Rh3CuAl2 (P4/mmm) / DFT (PBEsol) / electrical resistivity at 300 K: 8.8 μΩ cm
Zr$_6$N$_5$ (C2/m, monoclinic) / DFT (r2SCAN) / electrical resistivity at 300 K: 42.0 μΩ cm